Calculated properties

glassy zirconium hafnium silicon yttrium oxynitride (Hf/(Zr+Hf+Si+Y) = 0.17, Si/(Zr+Hf+Si+Y) = 0.17, Y/(Zr+Hf+Si+Y) = 0.1, N/(N+O) = 0.15); r²SCAN (remark: a learned potential made the glass); DC dielectric constant 19.4
glassy aluminum silicon oxynitride (Si/(Al+Si) = 0.07, N/(N+O) = 0.39); r²SCAN (remark: a learned potential made the glass); DC dielectric constant 8.86
amorphous In55Zn45 oxide; r²SCAN (remark: a learned potential made the glass); DC dielectric constant 14.875
glassy Ge0.22Te0.23Se0.55; r2SCAN+rVV10 (remark: a learned potential made the glass); relative permittivity ε_r (static) 14.3